DFT results

Q: What does hybrid DFT (HSE06) give for Zn2SiO4 (R-3)?
A: The calculated E$_{g}$^dir is 4.78 eV, the mass density is 4.22 g/cm³ and the energy relative to competing phases is -42 meV atom⁻¹.
Measurements on Zn2SiO4 (R-3) find a band gap of 5.4 eV (willemite) and a density of 3.9 g/cm³ (willemite).

Task: estimate the r2SCAN+U result for NiAu$_{2}$F$_{8}$ (P2$_{1}$/c) (remark: without LO-TO splitting).
Answer: highest optical phonon frequency at Γ 648 1/cm

Task: estimate the r2SCAN+rVV10 result for 2H-NbTe$_{2}$ (spin polarization neglected).
Answer: mass density 7.21 g/cm³, E$_{coh}$ per atom 4.46 eV per atom and density of states at the Fermi energy 0.911 per eV per atom
Experimentally, NbTe2 (hexagonal) has a density of 7.6 g/cm³ (298 K).

Q: What does r2SCAN+rVV10 give for BaCrSe3 (C2221)?
A: The intraband plasma frequency is 1.38 eV, the rms electron group velocity at E$_{F}$ is 1.86 ×10⁵ m/s, the λ × ρ$_{0}$ is 53.2 ×10⁻¹⁶ Ω m², the min. plasma freq. is 0.74 eV, the ħω_p (max) is 1.86 eV and the resistivity × MFP along the best axis is 33.0 ×10⁻¹⁶ Ω m².

Task: estimate the PBEsol+U+SOC result for the (001) surface of GdRu2B2 (Fddd) (4.9 Å film).
Answer: electronic density of states near the Fermi level (within about 0.2 eV) 0.480 states/eV per atom, max. atomic spin moment m$_{s}$ 6.864 Bohr magnetons and maximum absolute m$_{orb}$ over all atomic sites 0.004 Bohr magnetons

Task: estimate the r2SCAN+rVV10 result for amorphous Zr66Sr18Al16 oxide (remark: a learned potential made the glass).
Answer: mean Born effective charge of aluminum 2.95 e, mean Born effective charge of oxygen -2.40 e, mean Born effective charge of strontium 2.62 e and mean Born effective charge of zirconium 4.90 e

Q: What does DFT (r2SCAN) give for Ti$_{3}$Pt$_{2}$Ga$_{3}$ (P$\bar{6}$2m)?
A: The imaginary part of the dielectric constant due to interband transitions at 0.5 eV is 56, the imaginary part of the dielectric constant due to interband transitions at 0.75 eV is 56, the imaginary part of the dielectric constant due to interband transitions at 1 eV is 69, the imaginary part of the dielectric constant due to interband transitions at 1.25 eV is 40, the imaginary part of the dielectric constant due to interband transitions at 1.5 eV is 32 and the imaginary part of the dielectric constant due to interband transitions at 2 eV is 23.

Task: estimate the hybrid DFT (HSE06) result for Sn$_{2}$CGe (P6$_{3}$mc).
Answer: calculated energy band gap 0.00 eV

Task: estimate the DFT (r2SCAN) result for Ca2PdCu4As3 (P-4m2).
Answer: Ca 3d projected DOS at the Fermi level (states/eV per Ca atom) 0.12, Pd 4d projected DOS at the Fermi level (states/eV per Pd atom) 0.20, Cu 3d projected DOS at the Fermi level (states/eV per Cu atom) 0.13, As 4s projected DOS at the Fermi level (states/eV per As atom) 0.013 and As 4p projected DOS at the Fermi level (states/eV per As atom) 0.35

Q: What does DFT (r2SCAN) give for RbDyZnTe3 (Cmcm)?
A: The E$_{form}$ is -1.30 eV per atom.

Task: estimate the DFT (r2SCAN) result for TmAgSi (P-62m).
Answer: intraband plasma frequency 1.47 eV, rms electron group velocity at E$_{F}$ 3.56 ×10⁵ m/s, λ × ρ$_{0}$ 87.5 ×10⁻¹⁶ Ω m², min. plasma freq. 1.17 eV, ħω_p (max) 1.93 eV and resistivity × MFP along the best axis 58.7 ×10⁻¹⁶ Ω m²

Q: What does DFT (r2SCAN) give for YNi$_{4}$Sn$_{2}$ (I4/mcm)?
A: The imaginary part of the dielectric constant due to interband transitions at 3 eV is 14 and the imaginary part of the dielectric constant due to interband transitions at 5 eV is 8.2.

Task: estimate the hybrid DFT (HSE06) result for the complex formed by a Nb dopant on a Hf site and a S dopant on an O site (Nb$_{Hf}$–S$_{O}$) in baddeleyite-type HfO$_{2}$ (remark: a level of Nb_Hf–S_O may be missing).
Answer: E(5+/3+) - E$_{VBM}$ 1.29 eV, E$_{CBM}$ - E(5+/3+) 4.40 eV, E(3+/+) - E$_{VBM}$ 1.76 eV, E$_{CBM}$ - E(3+/+) 3.93 eV, E(+/0) - E$_{VBM}$ 3.64 eV and E$_{CBM}$ - E(+/0) 2.04 eV

Q: What does r2SCAN+rVV10 give for amorphous 63.9ZrO$_{2}$·19La$_{2}$O$_{3}$·17Y$_{2}$O$_{3}$ (remark: a learned potential made the glass)?
A: The mean Born effective charge of lanthanum is 4.19 e, the mean Born effective charge of oxygen is -2.57 e, the mean Born effective charge of yttrium is 3.84 e and the mean Born effective charge of zirconium is 4.95 e.

Q: What does PET-OMAD-S (machine-learned potential) give for ordered Ta$_{0.5}$Nb$_{0.5}$WSi$_{2}$C$_{4}$ (Cm)?
A: The bulk elastic modulus is 216 GPa.

Q: What does r2SCAN+U give for CaCu(SeO$_{3}$)$_{2}$ (C2/c)?
A: The V$_{zz}$(Ca) is -0.59 ×10²¹ V/m², the asymmetry parameter of the electric field gradient at Ca is 0.85, the magnitude of the Ca quadrupole coupling constant is 0.579 MHz, the frequency of the uppermost Ca NQR line is 0.114 MHz, the V$_{zz}$(Cu) is -8.63 ×10²¹ V/m² and the asymmetry parameter of the electric field gradient at Cu is 0.09.

Q: What does r2SCAN+rVV10 with HSE06 band edges give for the scandium(III) selenide (001)/magnesium sulfide (100) interface?
A: The valence band step from MgS to Sc$_{2}$Se$_{3}$ is 1.13 eV and the conduction band step from MgS to Sc$_{2}$Se$_{3}$ is -1.45 eV.

Task: estimate the r2SCAN+rVV10 result for nickel(111) in contact with sodium oxide (111) (antifluorite type).
Answer: interfacial separation 2.76 Å

Q: What does DFT (r2SCAN) give for SrBeGe2O6 (C2/c)?
A: The E above hull is 59 meV atom⁻¹, the E$_{coh}$ per atom is 5.39 eV per atom and the mass density is 4.27 g/cm³.

Q: What does DFT (r2SCAN) give for the complex formed by a P dopant on a Si site and a H interstitial defect (P$_{Si}$–H$_{i}$) in zircon-type HfSiO$_{4}$ (remark: some electrons of P_Si–H_i(-4) may be the host's own)?
A: The E(2-/4-) - E$_{VBM}$ is 5.76 eV.

Task: estimate the r2SCAN+rVV10 result for AsS$_{5}$Cl (P1).
Answer: energy separation between the two highest valence bands 0.19 eV

Task: estimate the r2SCAN+SOC result for BaMg$_{3}$La$_{2}$ (P4/mmm).
Answer: volume per atom 34.6 Å3/atom

Task: estimate the DD-RSH-CAM result for a Ga dopant on a Ge site (Ga$_{Ge}$) in rhombohedral GeTe.
Answer: E(0/-) - E$_{VBM}$ 0.00 eV and E$_{CBM}$ - E(0/-) 0.56 eV

Task: estimate the hybrid DFT (HSE06) result for Cs$_{3}$CuF$_{6}$ (P$\bar{1}$).
Answer: lowest optical phonon frequency at Γ (imaginary shown as negative) 28.26 1/cm

Q: What does DFT (r2SCAN) give for Ca$_{2}$Pd$_{5}$Zn$_{2}$Sb (P4/mbm)?
A: The average volume of calcium atoms by Bader partitioning is 13.0 Å^3, the average volume of palladium atoms by Bader partitioning is 20.8 Å^3, the average volume of zinc atoms by Bader partitioning is 13.1 Å^3 and the average volume of antimony atoms by Bader partitioning is 22.9 Å^3.

Q: What does r2SCAN with HSE06 band edges give for N on O's site in Ba3MgNb2O9 (P-3m1) (site 3e at 0.5 0 0, in the growth that favours it most)?
A: The energy of defect formation with the Fermi level at the gap centre is 1.70 eV.

Task: estimate the PET-MAD-S 1.6 (machine-learned potential) result for Au3Ga2 (P-3m1).
Answer: volume per atom 19.0 Å3/atom

Task: estimate the r2SCAN+rVV10 result for orthorhombic Ba2MnGaTe5 (Cmc2_1).
Answer: bulk elastic modulus 29 GPa

Task: estimate the r2SCAN+rVV10 result for Ca$_{3}$TeS$_{2}$ (P$\bar{3}$m1).
Answer: electron effective mass m* 0.41 m_0

Q: What does HSEsol give for the SrMg$_{2}$F$_{6}$ (11$\bar{2}$0) surface (P$\bar{3}$1m) (5.2 Å thick layer)?
A: The calculated minimum direct band gap is 8.344 eV.

Q: What does r2SCAN+U and HSE06 give for YMnTeO$_{6}$ (C2/c)?
A: The maximum polar LO phonon wavenumber is 781 1/cm.

Task: estimate the hybrid DFT (HSE06) result for O on N's site in amorphous Si4O5N2 (mean over sites) (remark: this method failed its lab check in oxides; a learned potential made the glass; HSE06 spreads holes too much in silica; only 2 of 6 sites gave a value).
Answer: defect U_eff, charge state 0 0.66 eV